Computed values

Q: What does r2SCAN meta-GGA give for Sc<sub>4</sub>Pd<sub>3</sub>Cu in P4/mmm?
A: The mean Bader basin volume (Sc) is 11.1 Å³, the mean Bader basin volume (Pd) is 24.9 Å³ and the mean Bader basin volume (Cu) is 22.2 Å³.

Q: What does r2SCAN meta-GGA give for MnPd<sub>2</sub>Zn in I4/mmm?
A: The quadrupole coupling size (Pd) is 76.7 MHz, the highest NQR line (Pd) is 23.0 MHz, the field gradient Vzz (Zn) is -1.26 ×10²¹ V/m², the field gradient's asymmetry (Zn) is 0.00, the quadrupole coupling size (Zn) is 3.72 MHz and the highest NQR line (Zn) is 1.12 MHz.

Q: What does r²SCAN+rVV10 give for FeTe in Cmme?
A: The bulk modulus is 24 GPa.

Task: estimate the r²SCAN shifted to the HSE06 gap result for Sr<sub>4</sub>Hf<sub>3</sub>O<sub>10</sub> in I4/mmm.
Answer: onset of direct absorption at 1 per μm 5.88 eV, calculated onset above band gap 0.59 eV, onset of direct absorption at 10 per μm 6.22 eV, direct absorption at 589 nm 0.00 per μm and efficiency of an ideal solar cell 0.5 μm thick by direct absorption 0.0 %

Task: estimate the r2SCAN meta-GGA result for Ca<sub>4</sub>RhZn in C2/c.
Answer: states at the Fermi level per eV per atom of its element (Ca 3d) 0.45, states at the Fermi level per eV per atom of its element (Rh 4d) 0.19 and states at the Fermi level per eV per atom of its element (Zn 3d) 0.004

Q: What does r2SCAN meta-GGA give for Sr<sub>2</sub>LaAg<sub>3</sub> in Cmmm?
A: The reflectance (450 nm) is 45 %, the reflectance (550 nm) is 40 %, the reflectance (633 nm) is 49 % and the reflectance (650 nm) is 49 %.

Task: estimate the diffusion Monte Carlo on cohesion (with LDA's fixed nodes) result for KNa<sub>2</sub>YBr<sub>6</sub> in R3.
Answer: cohesive energy by diffusion Monte Carlo 3.62 eV per atom

Task: estimate the HSE06 hybrid DFT result for B3 BeSe.
Answer: calculated band gap 3.49 eV
Experiment gives BeSe (F-43m) a band gap of 4.3 eV (adamantine, 300 K).